{"formula": "Ni₂P₂O₇", "sg": "#15", "xc": "HSE", "HSE06 bulk modulus [GPa]": 97, "modulus of rigidity from HSE06 [GPa]": 55, "Young's modulus E from the HSE06 hybrid functional [GPa]": 140}